We ran DFT-r2SCAN on Cu1 Mg2 O8 P2 (P-1) and found that its √⟨u²⟩ per Cartesian component for Cu at 0 K is 0.041 Å, its √⟨u²⟩ per Cartesian component for Mg at 0 K is 0.051 Å, its √⟨u²⟩ per Cartesian component for P at 0 K is 0.039 Å and its √⟨u²⟩ per Cartesian component for O at 0 K is 0.055 Å.
We ran DFT-r2SCAN on alpha-cristobalite BeF2 (P41212) and found that its √⟨u²⟩ per Cartesian component for Be at 0 K is 0.064 Å and its √⟨u²⟩ per Cartesian component for F at 0 K is 0.070 Å.
When gadolinium yttrium oxide (Gd7YO12) (I212121) is calculated with DFT-r2SCAN, the √⟨u²⟩ per Cartesian component for Gd at 0 K is 0.030 Å, the √⟨u²⟩ per Cartesian component for Y at 0 K is 0.034 Å and the √⟨u²⟩ per Cartesian component for O at 0 K is 0.056 Å.
When orthorhombic strontium tin oxide (Pnma) is calculated with DFT-r2SCAN, the √⟨u²⟩ per Cartesian component for Sr at 0 K is 0.040 Å, the √⟨u²⟩ per Cartesian component for Sn at 0 K is 0.028 Å and the √⟨u²⟩ per Cartesian component for O at 0 K is 0.059 Å.
When Ni1 O12 P4 Zn1 (C2/c) is calculated with r2SCAN+U, the √⟨u²⟩ per Cartesian component for Zn at 0 K is 0.043 Å, the √⟨u²⟩ per Cartesian component for Ni at 0 K is 0.040 Å, the √⟨u²⟩ per Cartesian component for P at 0 K is 0.040 Å and the √⟨u²⟩ per Cartesian component for O at 0 K is 0.059 Å.
When magnesium tin fluoride (Mg2SnF6) (P-31m) is calculated with DFT-r2SCAN, the √⟨u²⟩ per Cartesian component for Mg at 0 K is 0.053 Å, the √⟨u²⟩ per Cartesian component for Sn at 0 K is 0.042 Å and the √⟨u²⟩ per Cartesian component for F at 0 K is 0.069 Å.